## amorphous Fe64B26Cr10
r²SCAN results
remark: a learned potential made the glass
mass density: 7.121 g/cm3
average CN: 12.2
average bond length: 2.445 Å
formation energy: 0.0422 eV/atom

## amorphous Ti–Nb–Pb–O (24.3 at.% Ti, 6.6 at.% Nb, 2 at.% Pb and 67.1 at.% O)
r2SCAN+rVV10 results
remark: a learned potential made the glass
mass density: 4.49 g/cm3

## rhombohedral strontium indium tin oxide SrIn2SnO6 (space group R3)
r²SCAN results
ρ: 6.504 g/cm3
⟨d_NN⟩: 2.132 Å
cell parameter a: 5.619 Å
c-axis length: 14.90 Å
⟨d_NN⟩ (Sr site, 6-fold coordination): 2.524 Å

## tetragonal intermetallic NdZn3Sn (space group I4mm)
r²SCAN results
ρ: 7.44 g/cm3
electronic density of states at the Fermi level N(E_F): 0.227 per eV per atom

## hexagonal barium copper germanide BaCu3Ge2 (space group P6/mmm)
r²SCAN results
ρ: 7.05 g/cm3
energy relative to competing phases: 242 meV atom⁻¹
cohesive energy of the solid: 3.65 eV/atom
electronic density of states at the Fermi level N(E_F): 0.47 per eV per atom

## trigonal barium nickel osmium oxide Ba2NiOsO6 (space group P-3m1)
r2SCAN+U results
ρ: 7.67 g/cm3

## tetragonal GaGe2Bi (space group I-42d)
r2SCAN+rVV10 results
ρ: 6.49 g/cm3
energy relative to competing phases: 108 meV atom⁻¹
cohesive energy of the solid: 3.32 eV/atom
electronic density of states at the Fermi level N(E_F): 0.07 per eV per atom

## hexagonal potassium tungsten chloride K3W2Cl9 (space group P63/m)
r2SCAN+U+rVV10 results
ρ: 3.80 g/cm3